We ran r2SCAN+D3(BJ) on Ag2GaBSeS3 (P1) and found that its volume of the unit cell (8 atoms) is 152.9 Å³.
We ran r2SCAN+D3(BJ) on La2Al2O2Se3S (Pmc21, orthorhombic) and found that its unit-cell volume is 386.4 Å³, its number of atoms in the cell is 20 and its volume per atom is 19.32 Å³.
When Ni5Ga3Sn2 (Cmcm, orthorhombic) is calculated with r2SCAN, the conventional cell volume is 563.6 Å³ and the number of atoms in the cell is 40.
We ran r2SCAN+rVV10 on Ge4AsTe5 (C2/m) and found that its unit cell volume (40 atoms) is 1094 Å³.
When PtCu3 (C2/m, monoclinic) is calculated with MACE-MPA-0 (machine-learned potential), the cell volume V is 104.4 Å³ and the number of formula units Z is 2.
We ran r2SCAN on Sc2GaS (Cmcm, orthorhombic) and found that its conventional cell volume is 299.4 Å³ and its number of formula units Z is 4.
When LaAlSi2 (P-3m1) is calculated with rev-vdW-DF2, the cell volume V is 174.5 Å³ and the number of atoms in the cell is 8.
We ran PBEsol on scheelite SrWO4 (I41/a) and found that its cell volume is 346.6 Å³ and its number of formula units Z is 4.
We ran r2SCAN on Co3Cu (Immm, orthorhombic) and found that its unit cell volume is 88.20 Å³ and its number of formula units Z is 2.
We ran revPBE on t-HfO2 and found that its volume of the conventional unit cell is 69.22 Å³ and its number of formula units Z is 2.
When Li6O2Te (Pnma, orthorhombic) is calculated with r2SCAN, the unit-cell volume is 461.5 Å³, the number of formula units Z is 4 and the volume per atom is 12.82 Å³.
When RbVMnO6 (Imma) is calculated with LDA, the volume of the unit cell (36 atoms) is 448.1 Å³.
When Zr2TiRh (P4/mmm, tetragonal) is calculated with PET-OMat-S (machine-learned potential), the volume of the conventional unit cell is 75.74 Å³ and the number of formula units Z is 1.
When ZnSnO2 (P4mm, tetragonal) is calculated with LDA, the volume of the unit cell (4 atoms) is 63.09 Å³ and the volume per atom is 15.77 Å³.
When CuAu2GeP2 (P-1) is calculated with r2SCAN+rVV10, the cell volume (72 atoms) is 1282 Å³.
When 6R-CaSi2 is calculated with r2SCAN, the cell volume V (hexagonal axes, Z = 6) is 393.3 Å³.
We ran r2SCAN+rVV10 on SnSbSe2S2 (P-3m1) and found that its unit cell volume (Z = 2) is 306.1 Å³.
When FeCrBr4 (P21212) is calculated with r2SCAN+U+rVV10, the unit cell volume is 307.3 Å³ and the number of formula units Z is 2.
We ran r2SCAN on NaInW2O8 (P2/c, monoclinic) and found that its unit-cell volume is 296.2 Å³ and its number of atoms in the cell is 24.
We ran r2SCAN+rVV10 on LaAl2N3 (Cmc21, orthorhombic) and found that its unit cell volume (24 atoms) is 314.2 Å³.
When ScO(NO3) (I4) is calculated with r2SCAN+rVV10, the cell volume (48 atoms) is 574.1 Å³.
We ran MACE-MPA-0 (machine-learned potential) on Ti3Co2RuSi3 (Amm2, orthorhombic) and found that its unit cell volume is 242.1 Å³, its number of formula units Z is 2 and its volume per atom is 13.45 Å³.
We ran HSE06+D3(BJ) on VSe2 (R3m, rhombohedral) and found that its unit cell volume (hexagonal axes, 9 atoms) is 168.2 Å³.
When Na2ThSb2 (P-3m1, trigonal) is calculated with PBEsol, the unit-cell volume (Z = 1) is 154.4 Å³ and the volume per atom is 30.88 Å³.
We ran PBEsol on CoI2O6 (P21, monoclinic) and found that its unit-cell volume (Z = 2) is 252.5 Å³.
We ran PBE on In2GaSb2As (P3m1) and found that its unit cell volume (6 atoms) is 192.4 Å³.
When LaCr2Si2C (P4/mmm, tetragonal) is calculated with PBEsol, the unit cell volume is 84.72 Å³ and the number of formula units Z is 1.
When TiS2 (P-3m1, trigonal) is calculated with LDA, the cell volume (Z = 1) is 51.60 Å³ and the volume per atom is 17.20 Å³.
When RuFeS4 (P2/m, monoclinic) is calculated with WC, the volume of the unit cell (Z = 1) is 85.59 Å³ and the volume per atom is 14.27 Å³.
We ran TM on Pb2TiO4 (I4/mmm, tetragonal) and found that its cell volume is 196.8 Å³, its number of atoms in the cell is 14 and its volume per atom is 14.06 Å³.
We ran HSE06 on Cd2SeS (Cmmm) and found that its unit cell volume is 458.3 Å³ and its number of formula units Z is 4.
We ran PBE+D3 on Mg4SnSiO8 (F-43m, cubic) and found that its cell volume (56 atoms) is 604.2 Å³ and its volume per atom is 10.79 Å³.